DFT results

GaCuBr4 (P-42c) / HSE06+D3 / cell volume V (12 atoms): 332.6 Å³
Ru4WSc2Lu (Fd-3m) / DFT (r2SCAN) / cell volume V (Z = 16): 2089 Å³ / volume per atom: 16.32 Å³
Al4As3Sb (P-4m2) / DFT (r2SCAN) / conventional cell volume: 195.4 Å³ / number of atoms in the cell: 8
CoTiCl6 (R3) / rVV10 / cell volume (hexagonal axes, 24 atoms): 547.8 Å³
OsTi16Mg15O48 (R3) / DFT (r2SCAN) / volume of the unit cell (hexagonal axes, Z = 3): 2448 Å³
Pt3Zn3Rh2 (C222) / PET-OMAD-S (machine-learned potential) / conventional cell volume: 223.3 Å³ / number of atoms in the cell: 16
MnMo3Ga4 (P4/mmm) / PET-OMat-S (machine-learned potential) (remark: not the ground state) / cell volume (Z = 1): 121.7 Å³
ZnCdTe2 (P3m1) / DFT (PBEsol) / unit cell volume: 124.0 Å³ / number of formula units Z: 1 / volume per atom: 31.01 Å³
In2O6BrCl (R3m) / r2SCAN0+SOC / unit-cell volume (hexagonal axes): 531.5 Å³ / number of formula units Z: 3 / volume per atom: 17.72 Å³
Ga2Ru (P4/mmm) / hybrid DFT (HSE06) / volume of the conventional unit cell: 50.02 Å³ / number of atoms in the cell: 3
SnInPd (F-43m) / AM05 / unit cell volume (12 atoms): 261.3 Å³
Bi2Sr3Se6 (R-3m) / r2SCAN+D3(BJ)-ATM / volume of the conventional unit cell (hexagonal axes): 985.9 Å³ / number of atoms in the cell: 33 / volume per atom: 29.88 Å³
delafossite GaCuO2 / SCAN / conventional cell volume (hexagonal axes): 130.7 Å³ / number of formula units Z: 3 / volume per atom: 10.89 Å³
NbPbSrNaO6 (F-43m) / DFT (r2SCAN) / unit-cell volume: 549.3 Å³ / number of atoms in the cell: 40
NiV (P4/mmm) / MACE-MPA-0 (machine-learned potential) / unit cell volume (2 atoms): 24.10 Å³
Zr4C3 (C2/m) / DFT (r2SCAN) / conventional cell volume (14 atoms): 208.6 Å³
LaAuAl6 (P4/mmm) / DFT (PBEsol) / conventional cell volume: 158.9 Å³ / number of atoms in the cell: 8
SiGe (P6_3/mmc) / optB88-vdW / unit-cell volume: 77.28 Å³ / number of formula units Z: 2
cubic BaFeO3 (Pm-3m) / DFT (r2SCAN) / unit-cell volume (5 atoms): 61.13 Å³ / volume per atom: 12.23 Å³
CuAsBr4 (C2/m) / vdW-DF-cx / volume of the unit cell: 312.1 Å³ / number of formula units Z: 2
NaAuF2 (R-3m) / DFT (r2SCAN) / conventional cell volume (hexagonal axes, Z = 3): 179.2 Å³
Au3Si (P6_3/mmc) / r2SCAN-L / unit cell volume (8 atoms): 142.7 Å³ / volume per atom: 17.84 Å³
GaReSi (P4/nmm) / DFT (r2SCAN) / unit cell volume: 87.36 Å³ / number of atoms in the cell: 6
GaBiF8 (P-1) / HSE06+D3 / unit cell volume: 285.8 Å³ / number of formula units Z: 2